- Ti₆CN (#12): DFT-r2SCAN volume 14.2 Å³/atom
- CoPt₂PdSi₄ (#6): SevenNet-l3i5 (machine-learned potential) volume 14.4 Å³/atom